Calculated properties

- rhombohedral Ta2MnFe3 in R-3m: DFT (r2SCAN) conventional cell volume (hexagonal axes, Z = 3) 241.7 Å³, volume per atom 13.43 Å³
- triclinic La4Zr3O12 in P-1: DFT (r2SCAN) cell volume V (19 atoms) 284.6 Å³, volume per atom 14.98 Å³
- orthorhombic Cr3C2: BLYP volume of the unit cell (20 atoms) 182.0 Å³
- Ga3AlN4 in R3m: DFT-PBEsol volume of the unit cell (hexagonal axes) 267.6 Å³, number of formula units Z 3, volume per atom 11.15 Å³
- orthorhombic LaYGa2O6 in Fddd: DFT (r2SCAN) cell volume V (Z = 32) 4173 Å³
- rhombohedral CdScAsS in R3m: r²SCAN-L cell volume (hexagonal axes) 323.8 Å³, number of formula units Z 3, volume per atom 26.98 Å³
- triclinic LiSrCuCl3F3 in P1: r²SCAN+D4 (remark: not the ground state) unit cell volume (9 atoms) 154.5 Å³
- orthorhombic IrPtCu2Al4 in Cmm2: DFT (r2SCAN) cell volume (16 atoms) 216.7 Å³
- cubic SrCaFeTaO6 in F-43m: PET-OMat-S (machine-learned potential) volume of the unit cell 490.4 Å³, number of atoms in the cell 40
- triclinic Ti2VMoTe5 in P-1: r²SCAN+rVV10 volume of the unit cell (Z = 4) 883.4 Å³, volume per atom 24.54 Å³
- monoclinic Au2Ga2P2SbAs in P2: PET-OMAD-S (machine-learned potential) unit cell volume 179.0 Å³, number of formula units Z 1
- monoclinic LiSi6N4 in Cc: DFT (r2SCAN) unit cell volume (88 atoms) 1151 Å³
- orthorhombic SnWO5 in Amm2: DFT (LDA) cell volume V (14 atoms) 192.6 Å³
- orthorhombic Fe5CoPt6 in Immm: DFT (r2SCAN) volume of the conventional unit cell 331.8 Å³, number of formula units Z 2, volume per atom 13.83 Å³
- hexagonal ScPtAl in P63/mmc: DFT (r2SCAN) unit cell volume 102.7 Å³, number of atoms in the cell 6
- WC-type NbN: DFT (r2SCAN) volume of the unit cell (Z = 1) 21.72 Å³
- cubic Fr2KYI6 in Fm-3m: LDA+SOC cell volume V (Z = 4) 1825 Å³, volume per atom 45.63 Å³
- VCrNi8 in P4/m: DFT (LDA) unit-cell volume (Z = 1) 102.3 Å³
- TaCo2Al in Fm-3m: DFT (LDA) cell volume V (Z = 4) 198.2 Å³, volume per atom 12.39 Å³
- orthorhombic Ga2PAs in Pmn21: SCAN unit-cell volume 171.2 Å³, number of formula units Z 2, volume per atom 21.40 Å³
- monoclinic LiMgCuAl in Cm: DFT (r2SCAN) conventional cell volume (24 atoms) 377.3 Å³
- cubic ZrIrZnIn in F-43m: DFT-PBEsol unit cell volume 272.5 Å³, number of atoms in the cell 16, volume per atom 17.03 Å³
- monoclinic Cr3Co6NiH10 in C2/m: DFT (r2SCAN) volume of the conventional unit cell (40 atoms) 276.8 Å³
- Rh2ZnH2 in I4/mmm: DFT (r2SCAN) unit cell volume (Z = 2) 91.00 Å³
- monoclinic Tl2Ca3I8 in C2/m: r²SCAN+rVV10 unit cell volume 1143 Å³, number of formula units Z 2
- cubic Ca2AuSi in Fm-3m: DFT-PBEsol unit cell volume 359.7 Å³, number of formula units Z 4
- monoclinic Ba2CaIn2As4 in C2/m: r²SCAN+rVV10 unit cell volume (18 atoms) 516.6 Å³
- ThRhC2 in Amm2: DFT-PBEsol volume of the conventional unit cell (8 atoms) 112.9 Å³
- tetragonal TaRhPtZn in I-4m2: BEEF-vdW unit cell volume (Z = 2) 122.8 Å³, volume per atom 15.35 Å³
- orthorhombic Ti2FeRu2Rh3B2 in Pbam: DFT (r2SCAN) volume of the unit cell (Z = 2) 249.4 Å³
- Ta4WMo in P4/mmm: DFT (r2SCAN) unit-cell volume 103.1 Å³, number of atoms in the cell 6
- rhombohedral NaTi3O2N2 in R-3m: DFT (r2SCAN) unit cell volume (hexagonal axes, Z = 3) 239.5 Å³